Ti5Al (#189); DFT-r2SCAN; imaginary part of the interband dielectric function at 3 eV 15; imaginary part of the interband dielectric function at 5 eV 5.5
CaPaV2O8 (#119); DFT-r2SCAN; density of states at the Fermi level 0.31 per eV per atom
Hf4ZrC4 (#12); DFT-r2SCAN; average volume per atom 14.0 Å³ per atom
KEr2CuSe4 (#63); DFT-r2SCAN; electron effective mass m_n* (density of states) 0.96 mₑ; N_c at room temperature 2.4e+19 per cm³; energy offset of the second conduction band from the first 0.00 eV; hole effective mass m_h* 0.71 mₑ; density of states effective mass of holes 0.92 mₑ; effective density of states at the valence band edge at room temperature 2.2e+19 per cm³
Sr3Ga3Al8 (Immm); DFT-r2SCAN; 4d-projected local density of states at the Fermi level per eV per strontium atom 0.37; 4s-projected local density of states at the Fermi level per eV per gallium atom 0.12; 4p-projected local density of states at the Fermi level per eV per gallium atom 0.22; 3p-projected local density of states at the Fermi level per eV per aluminum atom 0.26
SrMnS2 (#63); DFT-HSE06; calculated electronic band gap 3.18 eV
LaIr2As2 (#129); r²SCAN+rVV10; density 12.09 g/cc; signed distance to the hull of all other phases (positive above) 4 meV/atom; cohesive energy of the solid 6.01 eV per atom; N(E_F) 0.44 per eV per atom
Ce2Ir7 (#166); DFT-r2SCAN; density of states at the Fermi level with spin-orbit coupling 0.98 per eV per atom